Calculated properties

crystal & symmetry & system & functional & remark & result \\
\hline
orthorhombic BiVO4 (010) with an In (001) overlayer & - & - & r²SCAN+rVV10 with HSE06 band edges & this method failed a lab check: a barrier's change between two metals on one substrate & E_c − E_F at the interface 0.315 eV; E_F − E_v at the interface 3.23 eV \\
Cr2AlNa3Se6 & #12 & - & r2SCAN & - & net spin moment 0.5 μ_B/atom \\
NiBaSi & #129 & - & r²SCAN+rVV10 & - & ⟨V_Bader⟩(Ba) 40.0 Å3; ⟨V_Bader⟩(Ni) 15.0 Å3; ⟨V_Bader⟩(Si) 24.5 Å3 \\
AlGaIn4P6 & #156 & - & PBEsol & - & transverse wave speed c_T in a polycrystalline solid 2.857 km/s; Debye temperature from elastic constants 330.6 K \\
W2TiO7 & #65 & - & r²SCAN+U+rVV10 & - & cell volume per atom 13 Å³ per atom \\
AgPd6Ca5 & #71 & - & r2SCAN & - & width of the energy range where the principal components of Re ε differ in sign 0.00 eV; ⟨ε_2^inter⟩ (800–2500 nm) 29 \\
PaTl2CsBr8 & #10 & - & r²SCAN+rVV10 shifted to the HSE06 gap & - & theoretical absorption edge offset above E_g 0.32 eV; direct absorption onset at α = 10 μm⁻¹ 2.88 eV; 589 nm absorption coefficient due to k-conserving transitions 0.00 per μm; theoretical maximum power conversion efficiency of a 0.5 μm thick solar cell from direct absorption 10.5 % \\
C11H20PPd & #2 & - & r²SCAN+rVV10 & - & conduction-band effective mass 4.50 m_0 \\
ZnPd7P2Te2 & #139 & - & r2SCAN & - & average Pd Bader charge -0.14 e; average Zn Bader charge 0.54 e; average P Bader charge 0.10 e; average Te Bader charge 0.12 e \\
NiSb2F8 & #15 & - & HSE06 & - & size of the largest magnetic moment inside any nickel atomic sphere 1.76 Bohr magnetons \\
CdLiPTe4 & #82 & - & PET-OMat-S (machine-learned potential) & without LO-TO splitting & ω_max(Γ) 340 1/cm \\
Bi3GaO6 & P21/c & - & r²SCAN shifted to the HSE06 gap + spin-orbit coupling & - & static index of refraction (electronic only) 2.61; optical permittivity ε_opt 6.79; RI at 589 nm 2.81; Δn (long-wavelength limit) 0.025; birefringence at a wavelength of 589 nm 0.026; Abbe number V_d 8.5 \\
CaO (100)/Ba2SnO4 (001) & - & - & r²SCAN+rVV10 & - & work of separation 0.531 J m-2; shortest nearest-neighbor distance across the interface 2.49 Å; interfacial dipole shift 0.588 eV \\
BaSiF6 & #166 & (10-10) surface plane, terminated by F (out of 3 F) over 2 F (out of 3 F) and BaSi, from the bulk band edges & HSE06 & - & surface electron affinity 0.3 eV \\
Cd2Mg2TeSe3 & #5 & nickel dopant on a magnesium site & r²SCAN+rVV10 with HSE06 band edges & - & full width at half maximum of the emission band at room temperature for electron capture at charge +1 0.27 eV \\
Rb2Ni(SeO4)2·6H2O & #14 & (10-2) surface plane, terminated by a half-occupied layer of H over a half-occupied layer of H and H, from the bulk band edges & r²SCAN+U & - & E_vac − E_VBM 6.4 eV \\
C4H4CuN4O6 & Pmna & - & r²SCAN+rVV10 & - & first moment of the normalized copper partial phonon density of states 209 1/cm; first moment of the normalized carbon partial phonon density of states 863 1/cm; first moment of the normalized oxygen partial phonon density of states 465 1/cm; first moment of the normalized nitrogen partial phonon density of states 843 1/cm; first moment of the normalized hydrogen partial phonon density of states 1684 1/cm \\
Zn2La3Ca & #123 & - & r2SCAN & metallic, and in good metals electrons carry most of the heat & bulk modulus divided by modulus of rigidity 1.58; speed of longitudinal sound waves 3.29 km/s; transverse speed of sound 1.93 km/s; average speed of sound 2.14 km/s; Θ_D 202 K; minimum lattice contribution to the thermal conductivity 0.40 W m-1 K-1 \\
PuTiF7 & P21 & - & r²SCAN+U & - & energy above hull (E_hull) 0.0 meV atom⁻¹; crystal density 5.13 g/cm³ \\
SnPt8La2 & #38 & - & r2SCAN & - & average La Bader charge 1.77 e; average Pt Bader charge -0.53 e; average Sn Bader charge 0.73 e \\
K2Se (110)/ErAuSn (110), lattice match 2 & - & - & r²SCAN+rVV10 with HSE06 band edges & 4f levels left out & E_v(K2Se) - E_v(ErAuSn) -3.03 eV; E_c(K2Se) - E_c(ErAuSn) -0.0963 eV \\
AgCuS (010)/BiOBr (001) & - & - & r²SCAN+rVV10 & - & work of separation 0.324 J m-2; shortest nearest-neighbor distance across the interface 3.50 Å; interfacial dipole shift -0.264 eV \\
a-Al2O3 covered by SbTa & - & - & r2SCAN & a learned potential made the glass & metal work function after separation from the dielectric 4.52 eV; unrelaxed work of adhesion 0.194 J m-2 \\
AlBaGe & #187 & (0001) surface plane, terminated by a half-occupied layer of Ba over AlGe & r2SCAN & - & average surface stress (f_xx + f_yy)/2 (positive in tension) 0.7 N/m \\